Computed values

[r2SCAN+U] MgIn₂VF₆ in Fm3̄m: one-dimensional r.m.s. amplitude of vibration of magnesium atoms at 298 K = 0.086 Å, one-dimensional r.m.s. amplitude of vibration of indium atoms at 298 K = 0.165 Å, one-dimensional r.m.s. amplitude of vibration of vanadium atoms at 298 K = 0.080 Å, one-dimensional r.m.s. amplitude of vibration of fluorine atoms at 298 K = 0.133 Å
[r2SCAN] Zr₂IrGe in P2₁/m: interband contribution to ε2 at 3 eV = 13, interband contribution to ε2 at 5 eV = 12
[vdW-DF-cx] B2 CoAl in Pm-3m: c33 = 322 GPa, c44 = 150 GPa, c66 = 150 GPa
[r2SCAN] Co₅Ni in Amm2: cobalt 3d density of states at the Fermi energy per eV per cobalt atom = 0.70, nickel 3d density of states at the Fermi energy per eV per nickel atom = 0.56
[r2SCAN+rVV10] PtV₂Ge₄ in R3̄m, using the PtNi₂Ge₄ cell parameters: net spin moment = 0.61 Bohr magnetons per atom
[HSE06 with spin–orbit coupling] SrRh₂Ga₂ in Fddd: intrinsic Seebeck coefficient along the c axis at 300 K = -103 uV/K, intrinsic Seebeck coefficient along the c axis at 600 K = -128 uV/K, intrinsic Seebeck coefficient along the c axis at 900 K = -109 uV/K
[HSE06] NaCoH₂BP₂O₉ in P2₁/c: computed smallest valence-to-conduction band separation at the same k-point = 4.94 eV
[LDA+U] Cs₃SbO₄ in Imm2: computed bandgap = 2.61 eV
[r2SCAN+U] Sr₃Fe₂CmO₈ in Amm2: enthalpy of formation = -2.66 eV per atom
[r2SCAN+rVV10 shifted to the HSE06 gap] Tl₃USn₂S₆ in C2/m: computed absorption edge offset above Eg = 0.16 eV, photon energy at which the direct absorption coefficient reaches 10 μm⁻¹ = 2.33 eV, 589 nm absorption coefficient due to k-conserving transitions = 8.0 per μm, ideal PCE at 0.5 μm absorber thickness (direct transitions only) = 24.7 %
[r2SCAN] HfFe₆Al₆ in Immm: Bader volume averaged over Hf sites = 14.9 Å³, Bader volume averaged over Fe sites = 17.1 Å³, Bader volume averaged over Al sites = 9.9 Å³
[r2SCAN] SrCu₂GeS₄ in P3₂21: lattice thermal conductivity along the a axis at 300 K from the Boltzmann transport equation with r2SCAN = 1.77 W m-1 K-1, lattice thermal cond. κ_latt ∥ b (T = 300 K, r2SCAN, Boltzmann eq.) = 1.77 W m-1 K-1, lattice thermal conductivity along the c axis at 300 K (BTE, r2SCAN) = 1.66 W m-1 K-1, phonon MFP at 50% of cumulative κL at 300 K from the Boltzmann transport equation with r2SCAN = 50.7 nm, isotope-pure κph at T = 300 K, averaged over directions (BTE, r2SCAN) = 1.74 W m-1 K-1, four-phonon contribution to the total scattering rate of heat-carrying phonons at 300 K (BTE, r2SCAN) = 8.0 %